Calculated properties

Q: What does r²SCAN give for Li3VO4·8H2O (P1) (remark: signs depend on the cell's orientation)?
A: The frequency-doubling coefficient d33 is -0.29 pm/V, the frequency-doubling coefficient d16 is 0.23 pm/V, the frequency-doubling coefficient d32 is -0.23 pm/V and the frequency-doubling coefficient d14 is -0.03 pm/V.

Task: estimate the r²SCAN result for CdZn₃Se₄ (Amm2) (remark: signs depend on the cell's orientation).
Answer: frequency-doubling coefficient d32 24.9 pm/V, frequency-doubling coefficient d31 -22.4 pm/V and frequency-doubling coefficient d33 2.09 pm/V

Task: estimate the r²SCAN result for Dy3CuGeS7 (P63) (remark: signs depend on the cell's orientation).
Answer: frequency-doubling coefficient d31 -3.82 pm/V and frequency-doubling coefficient d33 -3.10 pm/V

Q: What does r²SCAN give for Bi₂MgSnO₆ (R3) (remark: signs depend on the cell's orientation)?
A: The frequency-doubling coefficient d31 is -7.59 pm/V, the frequency-doubling coefficient d22 is -4.03 pm/V, the frequency-doubling coefficient d33 is -3.18 pm/V and the frequency-doubling coefficient d11 is -1.51 pm/V.

Q: What does r²SCAN give for MgCd₄S₅ (I4̄) (remark: signs depend on the cell's orientation)?
A: The frequency-doubling coefficient d14 is 8.46 pm/V and the frequency-doubling coefficient d31 is 6.26 pm/V.

Task: estimate the r²SCAN result for La₂ZnTi₂O₈ (P4̄m2) (remark: signs depend on the cell's orientation).
Answer: frequency-doubling coefficient d31 0.71 pm/V

Task: estimate the r²SCAN result for PZT 50/50 (Cm) (remark: signs depend on the cell's orientation).
Answer: frequency-doubling coefficient d13 -9.69 pm/V, frequency-doubling coefficient d11 -8.53 pm/V, frequency-doubling coefficient d12 3.32 pm/V, frequency-doubling coefficient d32 2.02 pm/V, frequency-doubling coefficient d33 1.20 pm/V and frequency-doubling coefficient d31 -0.26 pm/V

Task: estimate the r²SCAN result for RbGe₃NbO₉ (P6̄c2) (remark: signs depend on the cell's orientation).
Answer: frequency-doubling coefficient d22 0.16 pm/V

Task: estimate the r²SCAN result for 4H-zinc selenide (P6₃mc) (remark: signs depend on the cell's orientation).
Answer: frequency-doubling coefficient d33 25.4 pm/V and frequency-doubling coefficient d31 -11.5 pm/V

Q: What does r²SCAN give for Be₅Te₃Se₂ (I4̄m2) (remark: signs depend on the cell's orientation)?
A: The frequency-doubling coefficient d31 is -5.33 pm/V.

Task: estimate the r²SCAN result for β-BaMo₂TeO₉ (remark: signs depend on the cell's orientation).
Answer: frequency-doubling coefficient d22 -3.75 pm/V, frequency-doubling coefficient d23 -2.72 pm/V, frequency-doubling coefficient d14 1.88 pm/V and frequency-doubling coefficient d16 -1.07 pm/V

Q: What does r²SCAN give for Cd₃BeTe₄ (I4̄2m) (remark: signs depend on the cell's orientation)?
A: The frequency-doubling coefficient d14 is -45.6 pm/V.